Calculated properties

## TaWSi4 [P4/mmm]
r2SCAN+SOC results
cell volume (Z = 1): 83.50 Å³

## matlockite-type SrFBr
r2SCAN meta-GGA results
cell volume: 131.8 Å³
number of atoms in the cell: 6

## TiMoInC [P6₃mc, #186]
DFT (PBEsol) results
cell volume (Z = 2): 114.6 Å³

## Ta₈N [P4₂/mnm, #136]
HISS results
cell volume: 298.1 Å³
number of formula units Z: 2

## HfTiCl8 [P-1]
SevenNet-0+D3(BJ) (machine-learned potential) results
cell volume (20 atoms): 508.4 Å³

## Ta₈PdPt [P1̄, #2]
DFT (PBEsol) results
cell volume: 170.7 Å³
number of atoms in the cell: 10

## CaMn₄Ge₆ [I4̄2m, #121]
r2SCAN meta-GGA results
remark: doubtful
cell volume: 369.7 Å³
number of formula units Z: 2

## WN2 [Fd-3m]
r2SCAN meta-GGA results
cell volume (Z = 8): 614.9 Å³

## DyCu₂Si₂ [I4/mmm, #139]
DFT (PBEsol) results
cell volume: 152.5 Å³
number of formula units Z: 2

## half-Heusler hafnium nickel tin
rev-vdW-DF2 results
cell volume: 224.5 Å³
number of formula units Z: 4

## Ba₃MoN₃ [Cmcm, #63]
GAM results
cell volume (28 atoms): 664.4 Å³
volume per atom: 23.73 Å³

## gallium arsenide (GaAs) [Cmc2₁, #36]
HSE06 hybrid DFT results
cell volume: 183.5 Å³
number of formula units Z: 4

## fluorite-type strontium bromide
r2SCAN+D3(BJ) results
cell volume: 398.5 Å³
number of formula units Z: 4

## K₂NiFe(CN)₆ [Fm3̄m, #225]
r2SCAN meta-GGA results
cell volume: 1048 Å³
number of formula units Z: 4

## Cd₂ZrHfO₆ [P4/mmm, #123]
MACE-MPA-0 (machine-learned potential) results
cell volume: 140.1 Å³
number of formula units Z: 1
volume per atom: 14.01 Å³

## CuPt-ordered InP₀.₅As₀.₅
MACE-MPA-0 (machine-learned potential) results
cell volume (hexagonal axes, 12 atoms): 337.1 Å³

## CaYPtSi3 [Imm2]
r2SCAN meta-GGA results
cell volume (12 atoms): 235.9 Å³
volume per atom: 19.66 Å³

## La₂CrIr₃P₄ [P4̄m2, #115]
LAK results
cell volume: 176.1 Å³
number of atoms in the cell: 10
volume per atom: 17.61 Å³

## Ba₂CuS₃ [Immm, #71]
HSE06 hybrid DFT results
cell volume (12 atoms): 322.3 Å³

## V₄IrNi₃ [R3̄m, #166]
DFT (PBEsol) results
cell volume (hexagonal axes, 24 atoms): 294.2 Å³

## L10 PdAu [P4/mmm]
WC results
cell volume: 32.03 Å³
number of atoms in the cell: 2
volume per atom: 16.02 Å³

## Ni₆BSn₂ [Fm3̄m, #225]
r2SCAN+rVV10 results
cell volume (36 atoms): 425.9 Å³
volume per atom: 11.83 Å³

## ScZnGaO4 [R3m]
MACE-MPA-0 (machine-learned potential) results
cell volume (hexagonal axes, 21 atoms): 245.9 Å³

## o-Ni₄B₃
PET-OMat (a learned potential that was trained on PBE), at its own relaxed structure and not DFT's results
cell volume: 234.1 Å³
number of atoms in the cell: 28
volume per atom: 8.360 Å³

## potassium tetraiodopalladate (K₂PdI₄) [P4/mmm, #123]
r2SCAN+rVV10 results
cell volume (Z = 1): 283.6 Å³

## LaNbO4 [P-4m2]
SevenNet-0+D3(BJ) (machine-learned potential) results
remark: doubtful
cell volume: 73.72 Å³
number of formula units Z: 1

## lutetia (Lu₂O₃) [R3̄, #148]
r2SCAN+D3(BJ) results
cell volume (hexagonal axes, Z = 6): 428.1 Å³
volume per atom: 14.27 Å³

## zinc blende cobalt mononitride
SevenNet-0 (machine-learned potential) results
cell volume (Z = 4): 77.14 Å³

## PbSnTeO6 [P-31c]
r2SCAN meta-GGA results
cell volume (18 atoms): 266.0 Å³

## Ge₃S₂Te₄ [P3m1, #156]
r2SCAN+D3(BJ) results
cell volume (Z = 1): 226.8 Å³

## NiAg2Zn [P4/mmm]
DFT (PBEsol) results
cell volume (Z = 1): 56.72 Å³

## Ta₈CoTe [Pmmn, #59]
r2SCAN+rVV10 results
cell volume (Z = 2): 368.8 Å³